DFT results

Compound; Symmetry; Theory; Result
orthorhombic BaOPdS2; Cmcm, orthorhombic; PBEsol+DMFT; linear specific heat coefficient γ 7.440 mJ/(mol K²)
CoPtN; R-3m; r2SCAN; "ΔE_hull 94 meV per atom; cohesive energy 5.07 eV/atom; N(EF) 0.26 per eV per atom; Sommerfeld parameter γ from the bare DOS at EF 1.83 mJ/(mol K²); mass per unit volume 13.81 g/cc; DFT+SOC formation energy 0.004 eV/atom"